Ba$_2$Ca$_7$B$_{18}$S$_{36}$ [P-3, No. 147] was studied in hybrid DFT (HSE06), where its total spin moment per formula unit equals 0.00 μB. Within r2SCAN+rVV10, Be(SCN)$_2$ [C2, No. 5] is found to have a magnetic moment of 0.00 μB/formula unit. EuI2 [Pbca] was studied in r2SCAN+rVV10, where its magnetic moment per formula unit equals 7.00 μB. Within r2SCAN+U, SrCr$_3$Ti$_4$O$_{12}$ [Im-3, No. 204] is found to have a total magnetic moment of 0.00 μB per formula unit. Within hybrid DFT (HSE06), Lu2ThS4 [P2/m] is found to have a magnetic moment of 0.00 μB per formula unit. Ga4Sb3As [R3m] was studied in r2SCAN+rVV10, where its total spin moment equals 0.00 μB per formula unit. PrNi$_5$ [P6/mmm, No. 191] was studied in RPBE (remark: 4f moments left out), where its net moment per formula unit equals 1.59 μB. EuCo$_2$Al$_9$ [P6/mmm, No. 191] was studied in DFT (r2SCAN), where its magnetic moment per formula unit equals 6.97 μB. CsBaPaZrO$_6$ [F-43m, No. 216] was studied in DFT (r2SCAN), where its total magnetic moment equals 0.00 μB per formula unit. FeSbS [Pmn2$_1$, No. 31] was studied in hybrid DFT (HSE06) (remark: another spin order may be lower), where its net magnetic moment equals 1.18 μB per formula unit. Within r2SCAN+rVV10, RbTl$_2$VO$_4$ [P2$_1$/m, No. 11] is found to have a total moment μ$_{tot}$ of 0.00 μB per formula unit. LiIr2Zn [Fm-3m] was studied in DFT (r2SCAN), where its net moment equals 0.00 μB/formula unit. Within DFT (r2SCAN), LaGaH [Cmcm, No. 63] is found to have a magnetic moment per formula unit of 0.00 μB. NiTiTeO6 [P-31c] was studied in r2SCAN+U, where its net magnetic moment equals 0.00 μB per formula unit. RbMo3Cl7 (rubidium molybdenum chloride) [C2/c] was studied in r2SCAN+U+rVV10, where its total spin moment per formula unit equals 0.00 μB. Within DFT (r2SCAN), Pb$_4$Bi [R-3m, No. 166] is found to have a total magnetic moment per formula unit of 0.00 μB.